Simulation summary

Within DFT (r2SCAN), NaLuP2S6 (#2) is found to have an electronic permittivity of 4.94, an ionic permittivity of 5.02, a refractive index of 2.22, a birefringence of 0.218, a reflectance below the gap of 0.144 and an electronic polarisability of 30.2 Å³ per formula unit.
Within r²SCAN+U and HSE06, Mg14ZnNiO16 (Pmmm) is found to have an electronic permittivity of 3.18, an ionic permittivity of 7.18, a refractive index of 1.78, a birefringence of 0.017, a reflectance below the gap of 0.079 and an electronic polarisability of 30.0 Å³ per formula unit.